DFT (r2SCAN) run on Cs2ZnSi4 (Fddd), (011) surface (remark: perhaps lowered by a distortion) finished: surface energy per unit area = 0.1 J m-2
DFT (r2SCAN) run on SrSe (Pm-3m), on the lattice of BaSe finished: calculated smallest direct gap = 1.911 eV; vs lab value: unstrained SrSe (NaCl type, Fm-3m): smallest direct gap = 4.47 eV (single crystal, 2 K, direct gap at X point)
DFT (r2SCAN) run on CaNi2Ga3 (P6/mmm) finished: Ca-3d N(EF) per eV per Ca atom = 0.49, Ni-3d N(EF) per eV per Ni atom = 0.73, Ga-4s N(EF) per eV per Ga atom = 0.039, Ga-4p N(EF) per eV per Ga atom = 0.43
DFT (r2SCAN) run on BaCo2F6 (P-31m) finished: frequency of the lowest Γ-point optical mode (negative values denote imaginary frequencies) = 70.98 cm⁻¹